Calculated properties

* Zr$_6$Ge$_2$Si in P$\bar{6}$2m: r2SCAN cell volume (Z = 1) 181.4 Å³
* Ba$_4$SeTe$_3$ in Pmmm: MACE-MPA-0 (machine-learned potential) cell volume 340.7 Å³, number of formula units Z 1
* GaCo$_3$Sc$_2$ in R$\bar{3}$m: CHGNet 0.3.0 (machine-learned potential) cell volume (hexagonal axes, Z = 3) 255.2 Å³, volume per atom 14.18 Å³
* SnCu$_2$Ag in I$\bar{4}$m2: r2SCAN cell volume 125.3 Å³, number of formula units Z 2
* PtCa$_3$O in Pm$\bar{3}$m: PBE cell volume (Z = 1) 104.0 Å³
* AlMn$_2$O$_2$F$_3$ in Pc: r2SCAN+U cell volume (Z = 8) 748.2 Å³
* AsFeO$_3$ in R3m: PBE cell volume (hexagonal axes, Z = 3) 199.8 Å³, volume per atom 13.32 Å³
* CdZnW2O8 in P2: PBE cell volume 147.9 Å³, number of atoms in the cell 12
* AlScTe$_3$ in P3m1: r2SCAN+D3(BJ) cell volume 157.2 Å³, number of atoms in the cell 5
* Ba5La3S8 in R-3m: r2SCAN cell volume (hexagonal axes, 48 atoms) 1424 Å³
* alpha-elemental tin: rev-vdW-DF2 cell volume 288.9 Å³, number of atoms in the cell 8, volume per atom 36.11 Å³
* ordered Si$_{0.125}$Ge$_{0.875}$ in P3m1: GFN1-xTB (tight binding) cell volume (8 atoms) 192.1 Å³
* WMoP2As2 in Cm, no. 8: r2SCAN cell volume 191.2 Å³, number of atoms in the cell 12
* rock-salt titanium(IV) carbide: PBE cell volume (Z = 4) 81.45 Å³
* Al$_2$Co$_3$Ta in P4/mmm: HSE06 cell volume 71.85 Å³, number of formula units Z 1
* NiTlCs$_2$F$_6$ in Fm$\bar{3}$m: PET-OMat-S (machine-learned potential) cell volume (Z = 4) 732.3 Å³, volume per atom 18.31 Å³
* rutile chromium(IV) oxide in P4$_2$/mnm: r2SCAN0 cell volume 55.14 Å³, number of atoms in the cell 6
* Cu$_2$ZnSrAs$_2$ in P$\bar{3}$m1: HSE06 cell volume 111.3 Å³, number of formula units Z 1
* As2Se3 in C2/m: r2SCAN+D4 cell volume 991.6 Å³, number of atoms in the cell 40
* Ga$_3$SbSTe$_5$ in R3m: rev-vdW-DF2 cell volume (hexagonal axes, Z = 3) 804.3 Å³, volume per atom 26.81 Å³
* NiAs-type SnCu in P63/mmc: HSE06 cell volume (4 atoms) 75.66 Å³
* Sn$_2$PdCo in P$\bar{3}$m1: r2SCAN cell volume 73.34 Å³, number of formula units Z 1, volume per atom 18.33 Å³
* Hg3Zn2S2Te3 in Imm2: PBEsol cell volume 555.9 Å³, number of formula units Z 2
* Pt$_5$TiP in P4/mmm: OFR2 cell volume (7 atoms) 105.5 Å³, volume per atom 15.08 Å³